Simulation summary

Within r²SCAN+rVV10, Sn2HgBr4 (Cc) is found to have a volume of 34.2 Å^3/atom.

CuYSrTeS2 (Cmcm) was studied in r²SCAN with spin–orbit coupling (remark: The undoped crystal's own electrons and holes change the coefficient by 10 μV/K or more up to 10¹⁸ per cm³ at 900 K, and the second set's often at heavier doping and lower temperature too. Those values hang on the gap, and on giving electrons and holes the same relaxation time. r2SCAN usually makes a gap too narrow. HSE06 gives these bands a gap of 1.42 eV), where its Sa (undoped, 600 K) equals 206 μV/K, its Sa (undoped, 900 K) equals 119 μV/K, its intrinsic b-axis thermopower at 600 K equals -972 μV/K, its intrinsic b-axis thermopower at 900 K equals -690 μV/K and its intrinsic Scc(600 K) equals 60 μV/K.

Ir6RuTi (P4/mmm) was studied in r2SCAN, where its volume equals 14.2 Å^3/atom.

Within r2SCAN, Cu2PdMn (Pmmn) is found to have a Mn 3d PDOS per atom integrated over occupied states of 5.5, an EF-referenced center of mass of the occupied Mn 3d partial DOS of -3.23 eV, a Pd 4d PDOS per atom integrated over occupied states of 9.5, an EF-referenced center of mass of the occupied Pd 4d partial DOS of -3.40 eV, a Cu 3d PDOS per atom integrated over occupied states of 9.8 and an EF-referenced center of mass of the occupied Cu 3d partial DOS of -2.91 eV.

LaScAu2Ga2 (P-3m1) was studied in r2SCAN, where its real part ε1 of the complex permittivity for 633 nm light equals 1.6 and its imaginary dielectric function ε2(633 nm) equals 16.

Within r²SCAN+U, Mn2LiP3O10 (P21/m) is found to have an average Bader volume of Li of 3.6 Å3, an average Bader volume of Mn of 10.2 Å3, an average Bader volume of P of 2.8 Å3 and an average Bader volume of O of 15.1 Å3.

Within HSE06, CuPt-ordered In2AsP is found to have a theoretical lowest direct bandgap of 0.83 eV and a theoretical band-gap energy (incl. SOC) of 0.75 eV.

Within r2SCAN, Ga2CaAs2 (P63/mmc) (300 K) is found to have a 50% thermal conductivity accumulation frequency at 100 nm grain size of 81 cm-1 and a 90% thermal conductivity accumulation frequency at 100 nm grain size of 165 cm-1.

Within r²SCAN+D3(BJ), BaSrTiRuO6 (F-43m) is found to have a magnetic moment of 0.20 Bohr magnetons per atom.

Within r2SCAN, Hg2AgRb3F9 (P-3m1) is found to have an average Bader volume of Rb of 26.6 Å3, an average Bader volume of Ag of 14.7 Å3, an average Bader volume of Hg of 17.2 Å3 and an average Bader volume of F of 15.6 Å3.

Within r2SCAN, PtIrCaSi2 (P4/nmm) is found to have a K0 of 153 GPa.

A (001) slab of plattnerite (PbO2) (thickness t = 6.8 Å) was studied in HSE06, where its theoretical direct band gap equals 1.274 eV.

Nb3Ni20B6 (Fm-3m) was studied in r2SCAN, where its Nb-4d N(EF) per eV per Nb atom equals 0.74, its Ni-3d N(EF) per eV per Ni atom equals 0.69 and its B-2p N(EF) per eV per B atom equals 0.28.

BeCd3S4 (I-42m) was studied in r2SCAN, where its maximum longitudinal piezoelectric modulus e equals 0.28 C m⁻², its longitudinal piezoelectric d constant maximised over direction equals 4.2 pC/N, its highest shear-mode piezoelectric charge coefficient equals 7.9 pC/N, its unsigned hydrostatic piezo coefficient dh equals 0.0 pC/N, its maximum longitudinal g coefficient equals 51.0 mV m/N and its largest electromechanical coupling k_t² equals 0.9 %.

Experiment gives CuBaSeF (P4/nmm) a band gap of 3.0 eV (P4/nmm, 298 K, bulk, undoped). CuBaSeF (P4/nmm) (using the r²SCAN-relaxed structure) was studied in r²SCAN0, where its theoretical lowest direct bandgap equals 3.48 eV.

ZnNiFeTi (F-43m) was studied in r2SCAN, where its volume equals 12.5 Å^3/atom.

amorphous SiO2/largely crystalline HfO2 with a mixed oxide layer of 75% Nb and 25% Ga was studied in r2SCAN (remark: a learned potential made the glass), where its Vth change equals -0.053 V, its increase in stack thickness equals 3.068 Å and its energy per cation with respect to the bulk crystalline oxide equals 0.095 eV.

Eu_Ca in perovskite ZrCaS3 (Pnma) was studied in r²SCAN with HSE06 band edges (remark: Its formation energy is below zero at every Fermi level, so either the crystal takes up this defect in bulk, or a competing phase that would limit it isn't listed), where its PL FWHM (300 K, electron capture, initial charge +1) equals 0.28 eV.

Within r2SCAN, PdGeSbO6 (C2/c) is found to have a shear elastic modulus of 82.3 GPa, a Young's modulus of 214 GPa, a Poisson coefficient of 0.30, a calculated density of 6.73 g/cm3, a modulus of hydrostatic compression of 167 GPa and an elastic anisotropy index Aᵁ of 0.37.

a film of ZrMo2 on Ge(111) was studied in r²SCAN with HSE06 band edges (remark: this method failed its lab check), where its ΦBn equals 0.48 eV and its ΦBp equals 0.18 eV.

Nb2TaO7F (Cmmm) was studied in r2SCAN, where its magnitude of CQ(Nb) equals 121 MHz, its highest nuclear quadrupole resonance frequency of niobium equals 19.0 MHz, its principal component of the electric field gradient at the fluorine site equals 13.7 ×10²¹ V/m² and its asymmetry parameter η of the F EFG tensor equals 0.08.

YPO4·2H2O (C2/c) was studied in r²SCAN+rVV10, where its exfoliation energy (E_exf) equals 50.3 meV/Å², its exfoliation energy E_exf equals 64 meV/atom, its rigid-layer exfoliation energy equals 68.3 meV/Å², its monolayer ionization potential equals 6.85 eV and its monolayer electron affinity χ equals 1.15 eV.

Interstitial Al in MgAl2S4 (R-3m) was studied in r²SCAN+rVV10 with HSE06 band edges (remark: further charges may be stable), where its (3+/2+) level relative to the valence band maximum equals 0.98 eV, its (3+/2+) level's depth below the conduction band minimum equals 2.00 eV, its (2+/1+) level relative to the valence band maximum equals 1.13 eV and its (2+/1+) level's depth below the conduction band minimum equals 1.85 eV.

ZnCuCoZr2 (P21/m) was studied in r2SCAN, where its highest spin moment in any atom-centred sphere equals 0.92 μ_B.

Within r2SCAN, Al7Ga4Mg3 (C2/m) is found to have a Bader partial charge averaged over Mg sites of 1.55 e, a Bader partial charge averaged over Ga sites of -2.19 e and a Bader partial charge averaged over Al sites of 0.59 e.

clinopyroxene MnCaGe2O6 was studied in r²SCAN+U, where its mean Mn spin moment together with the spin it induces in its surroundings equals 5 μ_B.

Ti5ON4(105) (Immm) was studied in r2SCAN, where its surface energy γ equals 1.38 J/m^2.

UCaBa2O6(001) (P21/c) (O-terminated, with 2 Ba beneath, from the bulk band edges) was studied in r2SCAN, where its valence band maximum below the vacuum level equals 4.15 eV.

WSrNa2F8 (Pmmm) was studied in r²SCAN+U shifted to the HSE06 gap, where its static index of refraction (electronic only) equals 1.55, its high-frequency dielectric constant equals 2.39, its index of refraction n for 589 nm light equals 1.56, its birefringence in the long-wavelength limit equals 0.024, its birefringence at 589 nm equals 0.029 and its Abbe number equals 51.

Within r2SCAN, Zn8Ag3Mg (P3m1) is found to have a shear elastic modulus of 47.5 GPa, a Young's modulus of 122 GPa, a Poisson coefficient of 0.28, a calculated density of 7.92 g/cm3, a modulus of hydrostatic compression of 93.7 GPa and an elastic anisotropy index Aᵁ of 0.24.

Within HSE06, WLuO4(010) (P2/c) (terminated by 2 O, with Lu beneath, from the bulk band edges) is found to have a CBM depth below vacuum of 3.89 eV.

Within r²SCAN+rVV10, BiInMg2 (P21/m) is found to have a theoretical band-gap energy (incl. SOC) of 0.00 eV.